| compound | space group | system | functional | remark | result |
|---|---|---|---|---|---|
| half-Heusler VCoSn | - | - | r²SCAN | - | most intense Raman peak 227 1/cm; integrated intensity of the strongest Raman line as a percentage of the total 86; Raman scattering efficiency of the most intense mode 26000 ×10⁻⁹ per cm per sr; total Raman scattering efficiency S 31000 ×10⁻⁹ per cm per sr; ⟨ε_∞⟩ 27.53 |
| TaW7 | Im-3m, #229 | at a temperature of 600 K | r²SCAN | - | size of cubic forces relative to harmonic forces in per cent for classical thermal motion 10; percent 4-phonon contribution to τ⁻¹ of heat-carrying phonons 19 |
| Ru2Si on Si(110), with segregated Pd | - | - | r2SCAN with HSE06 band edges | this method failed its lab check | Schottky barrier height for electrons 0.64 eV; Schottky barrier height for holes 0.48 eV |
| NbCoPd | Imm2 | - | WC | - | mean atomic volume 14 Å3/atom |
| CaLa2RuO6 | P21/c | - | r²SCAN | - | T_C 30 K; molecular-field ordering temperature 40 K; Curie-Weiss temperature θ_CW 40 K; magnon bandwidth 15 meV; magnon stiffness constant D 51 meV Å²; A_ex 0.30 pJ/m |
| amorphous TiO2 | - | Cl on O's site | HSE06 | this method missed its lab check; a learned potential made the glass | 1σ site-to-site variation in the vertical trap level above E_V, charge state change 0 to +1 0.09 eV |
| Mg12Au2Ga5 | C2/m, #12 | - | r²SCAN | - | minimum Mg–Au interatomic distance 2.66 angstrom; Ga–Ga nearest-neighbor distance 2.73 angstrom; minimum Au–Ga interatomic distance 2.74 angstrom; minimum Mg–Ga interatomic distance 2.76 angstrom |
| tungsten oxytetrabromide | I4, #79 | fluorine-for-oxygen substitution (F(O)), at the chemical potentials of the host's decomposition phases | r2SCAN+rVV10 with HSE06 band edges | further charges may be stable | formation energy E_f of the defect with charge +1 for a Fermi level at the top of the valence band -1.73 eV |
| Nd3BeCrS7 | P6_3, #173 | at a temperature of 300 K | r²SCAN | - | κ_L,a 1.9 W/m-K; lattice thermal conductivity along the b axis 1.9 W/m-K; κ_L,c 3.9 W/m-K |
| In2Se5 (100) surface | I4/m, #87 | top layer 2 Se, then In2Se, from the bulk band edges | HSE06 | - | surface electron affinity χ 4.6 eV |
| MgTe2O5 | C2/c, #15 | - | HSE06 | - | computed E_g^dir 3.901 eV |
| LaIrGa | P-62m, #189 | - | r²SCAN | - | volume-normalised absorption cross-section of a small spherical particle in water over 400–700 nm 14 μm²/μm³; volume-normalised absorption cross-section of a small spherical particle in water over 700–1350 nm 5.1 μm²/μm³ |
| Mn2O2Se | I4/mmm | - | r²SCAN | - | average Bader charge of Mn 1.53 e; average Bader charge of O -1.35 e; average Bader charge of Se -0.38 e |
| Sr2SnSbP | P21/m | - | r2SCAN+rVV10 shifted to the HSE06 gap | - | computed excess of the optical onset over the energy gap 0.48 eV; energy at which direct absorption first reaches 10 per micrometre 2.04 eV; direct-transition absorption coefficient α(589 nm) 15 per μm; maximum theoretical PV efficiency for a 0.5-micrometer-thick absorber (direct absorption only) 18.0 % |
| Bi3AuO6 | Cmc21 | - | HSE06 | - | computed min. direct gap 2.86 eV; bandgap calculated with spin–orbit coupling (SOC) 2.73 eV; computed lowest direct energy gap with spin–orbit effects 2.79 eV |
| MgZnSe2 | P3m1, #156 | - | r2SCAN+rVV10 | without LO-TO splitting | ω_max(Γ) 299 1/cm |
| BaMgCuAs2 | I-4m2, #119 | - | r²SCAN | - | CIELAB lightness L* 61; a* (CIELAB colour) 2; CIE 1976 b* coordinate -2; C* 3 |
| BiCu3S4 | Pmn2_1, #31 | at a temperature of 300 K | r²SCAN | - | median MFP of heat-carrying phonons 6.3 nm; κ-weighted median phonon speed 1.5 km/s; τ_median of heat-conducting phonons 6.4 ps |
| Pd2PtSb | F-43m, #216 | antimony-121 Mössbauer spectra | r²SCAN | - | δ_IS (Sb, rel. to InSb) 1.61 mm/s; antimony nuclear quadrupole coupling e²Qq 0.00 mm/s |
| NiAu2CuSn2 | Immm | +2.25% uniaxial strain along [001], other dimensions held | AM05 | - | near-Fermi-level density of states (DOS, window half-width ≈ 0.2 eV) 0.447 states/eV per atom |
| MgHg2Se2S | Cmc2_1, #36 | electron transport | HSE06 with spin–orbit coupling | - | S (300 K, doping 1e+18 cm⁻³) -231 μV/K; S (300 K, doping 1e+19 cm⁻³) -81 μV/K; S (300 K, doping 1e+20 cm⁻³) -23 μV/K |
| Zn7P10 | Fdd2, #43 | zinc vacancy (V(Zn)), 16b site (0.11, 0.29, 0.67), under growth conditions most favorable to the defect | r2SCAN with HSE06 band edges | further charges may be stable | formation energy E_f of the defect with charge -1 for a Fermi level at the top of the valence band 2.67 eV; formation energy E_f of the defect with charge -2 for a Fermi level at the top of the valence band 3.57 eV |
| La8Ru3Ir | Cm, #8 | - | r²SCAN | - | minimum La–Ru interatomic distance 2.47 angstrom; minimum La–Ir interatomic distance 2.78 angstrom |
| PZT 50/50 | R3m, #160 | electron transport | r2SCAN with spin–orbit coupling | - | S (300 K, doping 1e+18 cm⁻³) -668 μV/K; S (300 K, doping 1e+19 cm⁻³) -470 μV/K; S (300 K, doping 1e+20 cm⁻³) -277 μV/K; S (300 K, doping 1e+21 cm⁻³) -114 μV/K |
| TiV2O4 | P-1, #2 | - | r2SCAN+U | - | computed Kane energy at the minimum direct band gap 0.02 eV; computed offset of the absorption edge above E_g 0.13 eV; double refraction for 589 nm light 1.821; RI at 589 nm 2.39 |
| ScPt5In2 | I4/mmm, #139 | ε_biax = +0.75% in the (001) plane | LDA | - | near-Fermi-level density of states (DOS, window half-width ≈ 0.2 eV) 0.270 states/eV per atom |
| Cu2PuCl8 | P-1, #2 | - | r2SCAN+rVV10 | - | m_h* (5° from c*) 2.3 m₀; effective mass of holes at an angle of 12° to [110] 7.3 m₀; effective mass of holes at an angle of 12° to [1−10] 20 m₀ |
| SnTe2 | R-3m | - | r2SCAN+rVV10 | - | g(E_F) 0.31 per eV per atom |
| As2Te2Se | R-3m, #166 | - | r2SCAN+rVV10 | - | ΔE_f -0.1 eV per atom |
| Mg3GeSe4 | P4/nmm, #129 | - | r2SCAN+rVV10 | - | density 4.61 g/cm³; energy relative to the most stable decomposition products 37 meV atom⁻¹; cohesive energy per atom 3.67 eV per atom |
| Y2CSe | R-3m | at 600 K | r²SCAN | - | κ_L,a 4.4 W/m-K; lattice thermal conductivity along the b axis 4.4 W/m-K; κ_L,c 4.5 W/m-K |
| As2TeSe2 | C2/m, #12 | at a temperature of 300 K | r2SCAN+rVV10 | - | median heat-carrier speed in the most thermally conductive direction 1.4 km/s; median lifetime of heat-carrying phonons along the direction of highest thermal conductivity 5.2 ps |